DFT results

cubic TiIrBi (F4̄3m)
functional: vdW-DF3-opt2
unit-cell volume (12 atoms): 246.2 Å³

trigonal Y₂InGaC₂O₂ (P3m1)
functional: PBEsol
unit-cell volume: 115.3 Å³
number of formula units Z: 1

tetragonal CeGeSi (I4₁md)
functional: r2SCAN
unit-cell volume (12 atoms): 261.0 Å³
volume per atom: 21.75 Å³

hexagonal ZrWSi (P6̄2m)
functional: r2SCAN
unit-cell volume: 150.9 Å³
number of atoms in the cell: 9
volume per atom: 16.76 Å³

rhombohedral KNdO₂ (R3̄m)
functional: r2SCAN
unit-cell volume (hexagonal axes, 12 atoms): 212.6 Å³

rhombohedral cadmium selenite (R3̄c)
functional: MACE-MPA-0 (machine-learned potential)
unit-cell volume (hexagonal axes, 30 atoms): 457.4 Å³
volume per atom: 15.25 Å³

SiGe (Iba2)
functional: HSE12s
unit-cell volume: 311.0 Å³
number of formula units Z: 8
volume per atom: 19.44 Å³

HfCuAg (I4mm)
functional: BEEF-vdW
unit-cell volume: 104.0 Å³
number of formula units Z: 2

rhombohedral Y₂HfFe₆Ru₃B₆ (R3̄m)
functional: r2SCAN
unit-cell volume (hexagonal axes): 627.5 Å³
number of atoms in the cell: 54
volume per atom: 11.62 Å³

tetragonal B₂Si₂Ge₂AsP (P4̄)
functional: r2SCAN
unit-cell volume (Z = 2): 263.7 Å³
volume per atom: 16.48 Å³

rhombohedral HgCdSeTe (R3m)
functional: LDA
unit-cell volume (hexagonal axes): 293.0 Å³
number of formula units Z: 3

rhombohedral Y₂PbSnO₆ (R3̄)
functional: LDA
unit-cell volume (hexagonal axes): 440.3 Å³
number of formula units Z: 3

rhombohedral SnGeTe₂ (R3̄m)
functional: r2SCAN
unit-cell volume (hexagonal axes, 24 atoms): 705.1 Å³

B3P2Sb (Imm2)
functional: PBE
unit-cell volume (Z = 2): 163.8 Å³

orthorhombic Sr₄Rh₃P (Pmm2)
functional: r2SCAN
unit-cell volume (8 atoms): 215.8 Å³

rhombohedral MnPd₂Al₄ (R3̄m)
functional: r2SCAN
remark: doubtful
unit-cell volume (hexagonal axes, 21 atoms): 322.5 Å³